Simulation summary

When 312 MAX phase Ti3GeC2 is calculated with r2SCAN+D3, the net moment is 0.00 μB/formula unit.
When Fe2OCl4 (space group Cmc21) is calculated with r2SCAN+U+rVV10, the net moment is 0.00 μB/formula unit.
We ran r²SCAN on V3C (space group Cmcm) and found that its net magnetic moment per f.u. is 0.00 μ_B.
When CrVZrN3 (space group P3m1) is calculated with r²SCAN (remark: another spin order may be lower), the magnetic moment is 2.92 μB per formula unit.
When Fe2PaTiO6 (space group P1) is calculated with r2SCAN+U, the total spin moment is 1.0 μB per formula unit.
We ran PBE on CrSCl (space group P1) and found that its magnetic moment is 3.0 μB per formula unit.
When PtGe4S4 (space group I-4) is calculated with r²SCAN, the total spin moment is 0.00 μB per formula unit.
When Na4Zn3Ni9O16 (space group P-1) is calculated with r²SCAN (remark: the magnetic order is undecided), the magnetic moment per formula unit is 6.00 μB.
We ran r2SCAN+D4 on B4As4S7 (space group P-1) and found that its total spin moment is 0.00 μB per formula unit.
When NbSbS2 (space group P-6m2) is calculated with LDA, the total spin moment per formula unit is 0.00 μB.
When RuRh3 (space group Pm-3m) is calculated with r²SCAN, the net moment is 0.00 μB/formula unit.
When Mn5Co4Au4Sn (space group Cmmm) is calculated with r²SCAN, the magnetic moment per formula unit is 0.00 μB.
When W3B16 (space group P3m1) is calculated with PBE, the net magnetic moment is 0.00 μB/formula unit.
When KBC7 (space group P-6m2) is calculated with r²SCAN, the net magnetic moment is 0.00 μB/formula unit.
We ran r²SCAN on Sr2FeRuO6 (space group Fm-3m) and found that its magnetic moment is 0.00 μB per formula unit.
We ran r2SCAN+rVV10 on O3-KCrS2 (remark: the magnetic order is undecided) and found that its total spin moment per formula unit is 3.0 μB.